HSE06 predicts that CsScSe2 (C2/c) has a cell volume V of 2351 Å³ and a number of formula units Z of 16.

PBEsol predicts that ordered NaSe0.25S0.75 (P3m1) has a cell volume V of 179.4 Å³ and a number of atoms in the cell of 8.

r2SCAN predicts that Tl2PdF5 (P4/mmm) has a cell volume V (Z = 1) of 152.6 Å³.

r2SCAN gives CsGaS2-mC16 a cell volume V (16 atoms) of 505.1 Å³ and a volume per atom of 31.57 Å³.

r2SCAN+rVV10 gives Cs5H4Br (C2/m) a cell volume V (20 atoms) of 690.6 Å³.

r2SCAN predicts that Sr2MgTeO6 (C2/m) has a cell volume V of 497.6 Å³ and a number of atoms in the cell of 40.

r2SCAN+U predicts that LiUCl5 (C2/c) has a cell volume V (Z = 4) of 877.0 Å³.

SevenNet-l3i5 (machine-learned potential) predicts that Hf4ZrSc3Si4Ge4 (Cm) has a cell volume V (Z = 2) of 584.6 Å³.

r2SCAN gives molybdenum dioxide (Pnma) a cell volume V of 388.1 Å³ and a number of atoms in the cell of 36.

PBE+D3(BJ) gives Al3Se2S (Cm) a cell volume V (Z = 4) of 565.3 Å³.

HSE06 gives AgBi2SbO4(TeO3)2 (P-1) a cell volume V (16 atoms) of 237.8 Å³ and a volume per atom of 14.86 Å³.

r2SCAN+rVV10 predicts that BaZnAsF (P4/nmm) has a cell volume V (Z = 2) of 168.3 Å³.

GFN1-xTB (tight binding) gives AlB3N2P2 (Amm2) (remark: doubtful: it relaxed to a cell whose proportions differ from the given one's by over 8%) a cell volume V of 176.5 Å³ and a number of atoms in the cell of 16.

r2SCAN predicts that Ga16Ge15As8Te8 (P3m1) has a cell volume V of 1235 Å³ and a number of formula units Z of 1.

r2SCAN predicts that CaAuAl (Pnma) has a cell volume V of 255.0 Å³ and a number of atoms in the cell of 12.

r2SCAN+rVV10 gives Ba9Cd4Sb8Te (Pbam) a cell volume V (44 atoms) of 1640 Å³ and a volume per atom of 37.28 Å³.

PBEsol gives Tl4SiGeS10 (P1) a cell volume V of 446.1 Å³ and a number of formula units Z of 1.

rVV10 predicts that RhPt (R-3m) has a cell volume V (hexagonal axes) of 92.24 Å³ and a number of formula units Z of 3.

r2SCAN predicts that CaYCuAg (F-43m) has a cell volume V (Z = 4) of 362.4 Å³.

PBE gives SnGeS3 (P21/c) a cell volume V (Z = 4) of 566.6 Å³ and a volume per atom of 28.33 Å³.

r2SCAN gives Eu2Rh3IrAs4 (P-4m2) a cell volume V of 192.5 Å³ and a number of formula units Z of 1.

r2SCAN predicts that LaThBe2Si2 (P-3m1) has a cell volume V (6 atoms) of 118.8 Å³ and a volume per atom of 19.80 Å³.

PBEsol+U gives Cs3TaO2S2 (Imm2) a cell volume V of 549.7 Å³ and a number of atoms in the cell of 16.

PBE+U predicts that K3Cr2O2F7 (C2/c) has a cell volume V (Z = 4) of 884.2 Å³.